Q: What does DFT-r2SCAN give for LiFeP [P4/nmm]?
A: The field gradient Vzz (Li) is -0.07 ×10²¹ V/m², the field gradient's asymmetry (Li) is 0.01, the quadrupole coupling size (Li) is 0.064 MHz, the highest NQR line (Li) is 0.032 MHz, the field gradient Vzz (Fe) is -2.54 ×10²¹ V/m² and the field gradient's asymmetry (Fe) is 0.39.

Q: What does r2SCAN + SOC give for Fe2TiSi [Fm-3m] (remark: The undoped crystal's own electrons and holes change the coefficient by 10 μV/K or more up to 10¹⁸ per cm³ at 600 K and up to 10¹⁹ at 900 K, and the second set's often at heavier doping and lower temperature too. Those values hang on the gap, and on giving electrons and holes the same relaxation time)?
A: The undoped Seebeck coefficient (600 K) is 316 μV/K and the undoped Seebeck coefficient (900 K) is 220 μV/K.

Q: What does DFT-r2SCAN give for K4PbPu3O12 [Im-3m]?
A: The effective density of valence states at 300 K is 3.5e+19 per cm³, the distance to the next valence band of its spin is 0.25 eV and the distance to the valence top of the other spin is 0.65 eV.

Q: What does DFT-r2SCAN give for the (100) surface of GdAl2 [Fd-3m] (ending in half a plane of Al over Gd)?
A: The surface energy is 1.45 J/m2.

Q: What does DFT-r2SCAN give for Fe3Rh3Pt2 [Pmmm]?
A: The mean Bader charge (Fe) is 0.78 e, the mean Bader charge (Rh) is -0.25 e and the mean Bader charge (Pt) is -0.79 e.

Q: What does DFT-r2SCAN give for Ge(001) with a Re overlayer?
A: The interface energy is 1.55 J/m².

Q: What does r2SCAN+rVV10 give for C12H9InO6 [Pmc2_1]?
A: The volume is 9.5 Å³/atom.

Q: What does DFT-r2SCAN give for Mg4Ni4RuRh3In4 [P-43m]?
A: The magnetic moment is 0.00 μB/atom.